Simulation summary

We ran DFT-r2SCAN on SrNi<sub>2</sub>P<sub>2</sub> (space group I4/mmm) and found that its electrical resistivity due to phonon scattering at room temperature in the direction of highest conductivity, calculated with r²SCAN is 23.99 uOhm cm.

We ran DFT-r2SCAN on La<sub>2</sub>MgNi<sub>2</sub> (space group P4/mbm) and found that its electrical resistivity due to phonon scattering at room temperature in the direction of highest conductivity, calculated with r²SCAN is 58.12 uOhm cm.

We ran DFT-r2SCAN on Li2RhSi (space group F-43m) and found that its electrical resistivity due to phonon scattering at room temperature in the direction of highest conductivity, calculated with r²SCAN is 10.93 uOhm cm, its resistivity anisotropy ρ<sub>max</sub>/ρ<sub>min</sub> (r2SCAN) is 1, its ρ<sub>ph</sub>(77 K) from Ziman's formula with r2SCAN is 1.56 uOhm cm, its temperature coefficient of resistivity (TCR) due to electron-phonon scattering at room temperature, calculated with r2SCAN is 0.38 % per K, its electron transport lifetime τ<sub>tr</sub> at room temperature (Drude model, r2SCAN) is 8.6 fs and its r2SCAN plasma frequency is 7.22 eV.

When D023-ZrGa<sub>3</sub> is calculated with DFT-r2SCAN, the electrical resistivity due to phonon scattering at room temperature in the direction of highest conductivity, calculated with r²SCAN is 10.21 uOhm cm.

We ran DFT-r2SCAN on Pd4Cu3Zn (space group Im-3m) and found that its electrical resistivity due to phonon scattering at room temperature in the direction of highest conductivity, calculated with r²SCAN is 2.79 uOhm cm, its resistivity anisotropy ρ<sub>max</sub>/ρ<sub>min</sub> (r2SCAN) is 1, its ρ<sub>ph</sub>(77 K) from Ziman's formula with r2SCAN is 0.47 uOhm cm, its temperature coefficient of resistivity (TCR) due to electron-phonon scattering at room temperature, calculated with r2SCAN is 0.358 % per K, its electron transport lifetime τ<sub>tr</sub> at room temperature (Drude model, r2SCAN) is 61.9 fs and its r2SCAN plasma frequency is 5.33 eV.

When YMg2In (space group P4/mmm) is calculated with DFT-r2SCAN, the electrical resistivity due to phonon scattering at room temperature in the direction of highest conductivity, calculated with r²SCAN is 14.05 uOhm cm, the resistivity anisotropy ρ<sub>max</sub>/ρ<sub>min</sub> (r2SCAN) is 1.44, the ρ<sub>ph</sub>(77 K) from Ziman's formula with r2SCAN is 2.78 uOhm cm, the temperature coefficient of resistivity (TCR) due to electron-phonon scattering at room temperature, calculated with r2SCAN is 0.35 % per K, the electron transport lifetime τ<sub>tr</sub> at room temperature (Drude model, r2SCAN) is 13.1 fs and the r2SCAN plasma frequency is 4.89 eV.

We ran DFT-r2SCAN on α-yttrium trialuminide and found that its electrical resistivity due to phonon scattering at room temperature in the direction of highest conductivity, calculated with r²SCAN is 9.52 uOhm cm, its resistivity anisotropy ρ<sub>max</sub>/ρ<sub>min</sub> (r2SCAN) is 2.44, its ρ<sub>ph</sub>(77 K) from Ziman's formula with r2SCAN is 1.76 uOhm cm, its temperature coefficient of resistivity (TCR) due to electron-phonon scattering at room temperature, calculated with r2SCAN is 0.391 % per K, its electron transport lifetime τ<sub>tr</sub> at room temperature (Drude model, r2SCAN) is 15.7 fs and its r2SCAN plasma frequency is 4.45 eV.

When ThPd2Si2 (space group I4/mmm) is calculated with DFT-r2SCAN, the electrical resistivity due to phonon scattering at room temperature in the direction of highest conductivity, calculated with r²SCAN is 11.71 uOhm cm, the resistivity anisotropy ρ<sub>max</sub>/ρ<sub>min</sub> (r2SCAN) is 2.11, the ρ<sub>ph</sub>(77 K) from Ziman's formula with r2SCAN is 3.11 uOhm cm, the temperature coefficient of resistivity (TCR) due to electron-phonon scattering at room temperature, calculated with r2SCAN is 0.363 % per K, the electron transport lifetime τ<sub>tr</sub> at room temperature (Drude model, r2SCAN) is 11.1 fs and the r2SCAN plasma frequency is 4.95 eV.